Calculated properties

* DyP5 (P21/m), (010) surface, ending in half a plane of DyP over P: r2SCAN meta-GGA surface energy per unit area 0.96 J m⁻²
* rhombohedral CaScMg₂Pd₄ (No. 166): r2SCAN meta-GGA principal component of the electric field gradient at the calcium site -0.79 ×10²¹ V/m², asymmetry parameter η of the Ca EFG tensor 0.00, magnitude of C_Q(Ca) 0.776 MHz, highest Ca NQR frequency 0.166 MHz, principal component of the electric field gradient at the scandium site -0.59 ×10²¹ V/m², asymmetry parameter η of the Sc EFG tensor 0.00
* cubic CaO (No. 216): r2SCAN meta-GGA mass density 2.629 g cm⁻³, mean nearest-neighbour (NN) spacing 2.257 Å, a-axis length 5.213 Å, closest interatomic contact involving calcium 2.257 Å; vs measured: CaO (Fm-3m): density = 3.3 g/cm³ (298 K)
* monoclinic (H₃O)₂(N₂O₅)(NO₃)₂ (No. 5): r2SCAN+rVV10 V/N 10.6 A^3/atom
* monoclinic Cd₅Zn₂STe₆ (No. 8): r2SCAN meta-GGA orientationally averaged effective hole mass (harmonic average) 0.236 m₀
* rhombohedral AgReF₆ (No. 148): r2SCAN meta-GGA B/G 2.90, longitudinal acoustic velocity 1.99 km s⁻¹, shear wave velocity 0.97 km s⁻¹, mean sound speed 1.09 km s⁻¹, T_Debye 130 K, minimum lattice thermal conductivity κ_min 0.35 W/(m·K)
* rock-salt EuTe: r2SCAN+rVV10 magnetic moment per atom 3.50 μB/atom
* orthorhombic Sc₃TeSe₂ (No. 71): r2SCAN meta-GGA modulus of elasticity in shear 39.5 GPa, modulus of elasticity 102 GPa, Poisson coefficient 0.29, mass density 5.26 g cm⁻³, bulk modulus B 78.8 GPa, universal anisotropy index A^U 2.0
* monoclinic C₇H₂F₅NO (No. 14): r2SCAN+rVV10 principal component of the electric field gradient at the oxygen site -13.4 ×10²¹ V/m², asymmetry parameter η of the O EFG tensor 0.58, magnitude of C_Q(O) 8.31 MHz, highest O NQR frequency 2.36 MHz, principal component of the electric field gradient at the nitrogen site -5.59 ×10²¹ V/m², asymmetry parameter η of the N EFG tensor 0.44
* cubic ordered Hf₀.₅Ti₀.₅W₂ (No. 216): r2SCAN meta-GGA Hf 5d contribution to N(E_F) in states per eV per Hf atom 0.22, Ti 3d contribution to N(E_F) in states per eV per Ti atom 0.35, W 5d contribution to N(E_F) in states per eV per W atom 0.33
* orthorhombic Au₂Al (No. 62): r2SCAN meta-GGA C_abs/V of a small sphere in water (400–700 nm) 13 μm²/μm³, C_abs/V of a small sphere in water (700–1350 nm) 3.6 μm²/μm³
* CuAl2Si2As5 (P1): HSE06 hybrid DFT theoretical electronic band gap 1.49 eV
* Ba2Sr3CaS6 (C2/m): r2SCAN+rVV10 ΔE_hull 36 meV atom⁻¹, cohesive energy E_c 5.02 eV/atom, mass density 3.76 g cm⁻³
* monoclinic YTh₃O₈ (No. 12): HSE06 hybrid DFT maximum magnitude of the atomic-sphere moment μ(O) 0.46 Bohr magnetons
* tetragonal RhAl₇ (No. 123): r2SCAN meta-GGA near-Fermi-level density of states (DOS, window half-width ≈ 0.2 eV) 0.322 states/eV per atom
* tetragonal TaV₅Ir₂ (No. 115): r2SCAN meta-GGA ε_2 at 0.5 eV excluding the intraband (Drude) term 73, ε_2 at 0.75 eV excluding the intraband (Drude) term 85, ε_2 at 1 eV excluding the intraband (Drude) term 57, ε_2 at 1.25 eV excluding the intraband (Drude) term 47, ε_2 at 1.5 eV excluding the intraband (Drude) term 43, ε_2 at 2 eV excluding the intraband (Drude) term 40
* monoclinic C₁₃H₁₅NO₄S (No. 4): r2SCAN+rVV10 per-atom electron population of the occupied C(2p) states 2.6, centroid of the occupied C 2p PDOS (E_VBM = 0) -5.12 eV, per-atom electron population of the occupied H(1s) states 0.7, centroid of the occupied H 1s PDOS (E_VBM = 0) -5.42 eV, per-atom electron population of the occupied O(2p) states 4.3, centroid of the occupied O 2p PDOS (E_VBM = 0) -4.50 eV
* monoclinic AgRu(PO₄)₂ (No. 12): HSE06 hybrid DFT theoretical direct gap E_g^dir 0.35 eV
* rhombohedral InGaZnO₄ (No. 160), Tl-on-Zn substitution, on 1 of 4 sublattice sites: SOGGA substitution energy E_sub 2.52 eV
* BaMg2PtSi (I4mm): r2SCAN meta-GGA D(E_F) with spin-orbit interaction 0.38 per eV per atom
* monoclinic Zr₂Se₂S (No. 12): r2SCAN meta-GGA ΔH_f -1.67 eV/atom
* K2MoOCl5 (Pnma), (011) surface, ending in KCl over Cl and OCl, from the bulk band edges: r2SCAN+rVV10 surface IP 6.07 eV
* orthorhombic TlCeCuSe₃ (No. 63): r2SCAN+rVV10 ⟨q_Bader⟩(Tl) 0.62 e, ⟨q_Bader⟩(Ce) 1.80 e, ⟨q_Bader⟩(Cu) 0.34 e, ⟨q_Bader⟩(Se) -0.92 e
* trigonal AgMnF₉ (No. 147): r2SCAN+rVV10 V/N 12.0 A^3/atom